Computed values

## MoS4Sn (Cm)
PBE+D3(BJ) results
unit-cell volume: 235.1 Å³
number of formula units Z: 2